Computed values

Crystal  Symmetry  Method  Average volume per atom [Å3/atom]
Rb2Sr(SeO4)2  R-3m, no. 166  r2SCAN  16